DFT results

With PBEsol+D3(BJ), we obtain for AgAlCa2Te4 (I-42m, No. 121) an average electron effective mass of 0.20 m0.
With r2SCAN, we obtain for ordered In0.5Ga1.5O3 (Cm, No. 8) an In phonon band center of 179 cm-1, a Ga phonon band center of 234 cm-1 and an O phonon band center of 465 cm-1.
With r2SCAN, we obtain for CrGe3 (P6/mmm, No. 191) an average volume per atom of 20 Å³ per atom.
Calculations on SrZrZn4 (P6/mmm) with r2SCAN yield a ρλ along the worst axis of 47.5 ×10⁻¹⁶ Ω m².
With r2SCAN+rVV10, we obtain for CaRhSr2 (Cmcm, No. 63) an absorption cross section per unit volume of a small sphere in water from 400 to 700 nm of 32 μm²/μm³ and an absorption cross section per unit volume of a small sphere in water from 700 to 1350 nm of 8.0 μm²/μm³.
With r2SCAN, we obtain for a (001) slab of GeMgSr (Pnma, No. 62) (16.9-Å-thick slab) a conduction band minimum below the vacuum level of 2.1 eV.
Calculations on MnCo4Al3 (Pmmm) with r2SCAN yield a saturation magnetization of 0.59 T and a spin polarisation at the Fermi level of 41 %.
Calculations on Fm-3m CaF2(110) on Cmc21 SrBi2Ta2O9(100) with r2SCAN+rVV10 with HSE06 band edges yield a valence band lineup (film measured from the substrate) of -2.53 eV and a conduction band lineup (film measured from the substrate) of 3.23 eV.
Calculations on Co3IrRu (Imm2, No. 44) with BEEF-vdW yield an electronic density of states near the Fermi level (within about 0.2 eV) of 1.358 states/eV per atom, a spin polarization P close to the Fermi level of 0.53 % and a largest atomic spin magnetic moment of 0.997 Bohr magnetons.
Calculations on an interfacial Be_Ge or Be_Si defect in the Ge/Si(110) heterostructure (1.59×10¹⁴ atoms/cm²) with r2SCAN yield a relative energy when substituting for Si in the bulk-like region of Si (main interface site = 0) of 1.14 eV, an energy on the substitutional site in the fifth atomic layer of Si relative to the main interface site of 1.12 eV, a dopant energy on the Si lattice site in the third Si atomic layer from the interface, relative to the primary interface site of 1.02 eV, a site energy w.r.t. the main interface site (substitutional, 1st Si atomic layer) of 0.62 eV, a site energy w.r.t. the main interface site (substitutional, 1st Ge atomic layer) of 0.26 eV and a solute energy relative to the main interface site (Ge site, second atomic layer on the Ge side) of 0.00 eV.
Calculations on a complex of a Ge substitutional on La and a vacant La site in hexagonal La2O3 with PBE0 (remark: the host may rearrange around Ge_La–v_La(-4); Ge_La–v_La(-4) may not be converged; some electrons of Ge_La–v_La(-6) may be the host's own; Ge_La–v_La(-6) may not be converged; Ge_La–v_La can rearrange into a lower defect; the host may rearrange around Ge_La–v_La(-6)) yield an ε(4-/6-) − Ev of 5.30 eV.
With r2SCAN, we obtain for CScTeY (P-3m1, No. 164) a density of states at the Fermi level with spin-orbit coupling of 0.14 per eV per atom.
Calculations on VMo2S4 (C2/m) with r2SCAN yield an energy above the ground-state hull of 21 meV per atom, a cohesive energy (E_coh) of 4.95 eV per atom and a density of 5.32 g/cm3.
With r2SCAN+rVV10, we obtain for Ag2Se2SnTe (Cmc21, No. 36) an arithmetic mean of the phonon frequencies of 111 cm-1, a Debye temp. (from avg. phonon frequency) of 212 K, a largest gap in the vibrational density of states (VDOS) of 38 cm-1, a ZPVE of 20.6 meV per atom and a specific heat cv at 298 K of 0.234 J/(g K).
Calculations on Co3KO12Ru4 (Im-3, No. 204) (double counting: fixed, kelvin: 600) with r2SCAN+DMFT at 600 K with a fixed double counting, paramagnetic yield a DMFT gap in the paramagnetic phase of 0.0 eV.
With r2SCAN, we obtain for BaMn2P2 (I4/mmm, No. 139) an average manganese spin moment with its induced spin polarisation included of 4.3 Bohr magnetons.
With r2SCAN+rVV10, we obtain for a-Al50N50 (remark: a learned potential made the glass) a Born effective charge averaged over Al atoms of 2.60 e and a Born effective charge averaged over N atoms of -2.60 e.
With r2SCAN+rVV10, we obtain for Pd(100)/1L-TiS3 an energy per unit area to separate the interface into unrelaxed slabs of 1.553 J m⁻², an interfacial separation d_int of 2.115 Å, a WF of the contact of 5.164 eV and a vacuum level shift on adding the 2D layer of -0.133 eV.
With r2SCAN, we obtain for HfTa5C5 (C2/m) a number of electrons in occupied 5d states per Hf atom of 2.9, a number of electrons in occupied 5d states per Ta atom of 3.8, a DOS-weighted average of E − EF over occupied Ta 5d states of -3.99 eV, a number of electrons in occupied 2p states per C atom of 3.3 and a DOS-weighted average of E − EF over occupied C 2p states of -4.65 eV.
With r2SCAN, we obtain for BaGa3Ge (I4mm, No. 107) an unscreened Drude plasma energy of 4.66 eV, a minimum unscreened ħω_p over polarizations of 1.88 eV, a lowest plasmon energy of 12.39 eV, a solar absorptance of an opaque sample of 38 %, a fraction of daylight transmitted by a 10-nm-thick film of 16 % and a width of the photon-energy range with hyperbolic dispersion of 0.00 eV.
With r2SCAN, we obtain for GaO8Si3Tl (P-1, No. 2) an average volume per atom of 15 Å³ per atom.
Calculations on R-3m Sb(0001) on Pnma Ca3SiO(110) with r2SCAN+rVV10 (remark: this method failed a lab check: work of separation) yield an ideal work of separation of 0.919 J m⁻².
With PBEsol, we obtain for CuGa2LaPt4 (R-3m, No. 166) an average volume per atom of 17 Å³ per atom.
Calculations on Nb3Pb on CdZnTe2(001) with r2SCAN with HSE06 band edges (remark: this method failed its lab check) yield an n-type SBH of 0.65 eV and a p-type SBH of 0.82 eV.
Calculations on arsenopyrite-type P2Rh with r2SCAN yield a Frohlich constant for electrons of 0.293, a stabilisation energy of the electron polaron of 13 meV, an electron-polaron mass m_pol of 1.8 m0 and an average ħω_LO of 45 meV.
With r2SCAN, we obtain for Ge3PRu4Y2 (P4mm, No. 99) a real part of the dielectric constant at a wavelength of 633 nm of 6.1 and an imaginary part of the dielectric function at 633 nm of 14.
With r2SCAN, we obtain for Ba5Eu8O21Zn4 (I4/m, No. 87) a valence-band effective DOS at 300 K of 2.7e+20 cm⁻³, an energy separation to the next valence band of the same spin of 0.00 eV and an energy separation between the spin-up and spin-down valence-band maxima of 0.54 eV.
Calculations on defect chalcopyrite Ga2S4Zn with HSEsol yield a theoretical E_gap of 3.5 eV.
Calculations on Cs2Pt (P63/mmc) with r2SCAN yield a heat of formation of -0.1 eV per atom.
With r2SCAN, we obtain for Zr68Cu14P18 metallic glass (at.%) (remark: a learned potential made the glass; not converged) a thermopower S at T = 300 K of 1.4 μV K⁻¹.
Calculations on MnWO4 (C2/c) with r2SCAN+U yield an energy separation to the next valence band of the same spin of 0.11 eV.
Calculations on a sheet of CdAlCl4 (P-1) (2 layers) with HSE06+D3 yield a mean nearest-neighbour (NN) spacing of 2.222 Å, a height difference Δz between the highest and lowest atoms of 15.15 Å and an average layer-to-layer distance of 9.205 Å.